In2Al3B3N8 in Pm by rev-vdW-DF2 -> conventional cell volume 158.1 Å³, number of atoms in the cell 16
tetragonal Zn2GaPN4 in I-4 by AM05 -> conventional cell volume 170.2 Å³, number of formula units Z 2
orthorhombic silver indium sulfide in Pmn21 by r2SCAN -> conventional cell volume (Z = 2) 199.7 Å³
tetragonal TiMn2Rh in P4/mmm by r2SCAN -> conventional cell volume 457.0 Å³, number of atoms in the cell 32
rhombohedral Mn3VSb2(PO4)6 in R3 by r²SCAN+U -> conventional cell volume (hexagonal axes) 1403 Å³, number of atoms in the cell 108, volume per atom 12.99 Å³
Al6As5Sb in Cm by WC -> conventional cell volume 579.4 Å³, number of formula units Z 2, volume per atom 24.14 Å³
B-tantalum pentoxide in C2/c by SevenNet-l3i5+D3(BJ) (machine-learned potential) -> conventional cell volume 340.1 Å³, number of atoms in the cell 28
monoclinic calcium metavanadate in C2/m by PBE+D3 -> conventional cell volume 251.1 Å³, number of atoms in the cell 18
Ca2Mn3O8 in C2/m by r²SCAN+U+rVV10 -> conventional cell volume 297.2 Å³, number of formula units Z 2
orthorhombic RbCoPu2S4 in Cmcm by r2SCAN -> conventional cell volume (Z = 4) 782.4 Å³
trigonal AlB5N6 in P3m1 by r²SCAN+D3(BJ)-ATM+SOC -> conventional cell volume (Z = 1) 125.3 Å³
tetragonal Ba2Au6SiGe in P4mm by SOGGA -> conventional cell volume 219.8 Å³, number of formula units Z 1
Na3HgF6 in R3 by r²SCAN+D3(BJ)-ATM -> conventional cell volume (hexagonal axes) 422.8 Å³, number of formula units Z 3
InAlO3 in Pm-3m by SevenNet-l3i5 (machine-learned potential) -> conventional cell volume (Z = 1) 51.33 Å³, volume per atom 10.27 Å³
hexagonal cesium antimonide in P63/mmc by r2SCAN -> conventional cell volume 450.3 Å³, number of atoms in the cell 8
Bi2O3 in P-421c by PBEsol -> conventional cell volume (Z = 4) 335.3 Å³